Computed values

formula & space group & theory & permittivity at 633 nm (ε1) & permittivity at 633 nm (ε2) \\
\hline
tetragonal Zn8Au5Cu & I-4 & DFT-r2SCAN & -22 & 20 \\